Simulation summary

Compound	Space group	Functional	Transverse sound velocity vt of the polycrystalline aggregate [km s⁻¹]	Elastic Debye temperature θD [K]
EuCu4P3	P4/mmm	hybrid DFT (HSE06)	2.941	391.5
monoclinic PdSe2	-	optPBE-vdW	1.945	232.1
Sr2P2O7	C2/m	DFT (PBEsol)	2.717	372.0
SrSnS3	Cmcm, #63	DFT (r2SCAN)	2.802	326.0
VWRhAu	Pmmm, #47	hybrid DFT (HSE06)	2.938	399.4
Ta10MoW	P-1, #2	PET-OMat-S (machine-learned potential)	1.603	206.7
CdZnHg2Se3Te	Cm, #8	DFT (r2SCAN)	1.571	171.2
La2TeSeHF	Imm2	PET-MAD-S 1.6 (machine-learned potential)	2.445	287.9
CdHg5S2Se4	P1, #1	MACE-MPA-0 (machine-learned potential)	1.364	147.8
InGa2AlSb4	I-4, #82	DFT (r2SCAN)	2.418	255.9